Calculated properties

- D019 TiCo$_{3}$: r2SCAN meta-GGA magnetisation μ$_{0M}$ 0.80 T, spin polarization at the Fermi level -80 %
- NiV$_{2}$O$_{5}$ [P$\bar{1}$]: r2SCAN+U magnetisation μ$_{0M}$ 0.00 T, lowest energy among non-FM spin configurations, referenced to FM -7 meV per magnetic atom
- CsBaLaIrO6 [F-43m]: r2SCAN meta-GGA magnetisation μ$_{0M}$ 0.00 T
- Ca$_{3}$Ni$_{6}$Pd$_{2}$Pt [R$\bar{3}$m]: r2SCAN meta-GGA magnetisation μ$_{0M}$ 0.18 T, spin polarization at the Fermi level -51 %
- ordered La$_{3}$In$_{0.8}$Al$_{0.2}$ [P4/mmm]: r2SCAN meta-GGA magnetisation μ$_{0M}$ 0.065 T, spin polarization at the Fermi level 14 %
- MoRh$_{2}$Al$_{8}$ [Immm]: r2SCAN meta-GGA magnetisation μ$_{0M}$ 0.038 T, spin polarization at the Fermi level 29 %
- MnCoAl2 [P4/mmm]: r2SCAN meta-GGA magnetisation μ$_{0M}$ 0.47 T, spin polarization at the Fermi level -48 %
- La2MnRh3Sb4 [P-4m2]: r2SCAN meta-GGA magnetisation μ$_{0M}$ 0.21 T, spin polarization at the Fermi level -13 %
- Ta$_{4}$MoOSe$_{9}$ [R3m]: r2SCAN+rVV10 magnetisation μ$_{0M}$ 0.053 T, spin polarization at the Fermi level 15 %
- CaLa$_{3}$Rh$_{2}$ [C2/m]: r2SCAN meta-GGA magnetisation μ$_{0M}$ 0.027 T, spin polarization at the Fermi level 7 %
- Ba$_{2}$PuO$_{5}$(OH) [P1]: r2SCAN meta-GGA magnetisation μ$_{0M}$ 0.073 T
- PbRh3O6 [Cmmm]: r2SCAN meta-GGA magnetisation μ$_{0M}$ 0.030 T, spin polarization at the Fermi level -56 %
- NbSeI [R3m]: r2SCAN+rVV10 magnetisation μ$_{0M}$ 0.073 T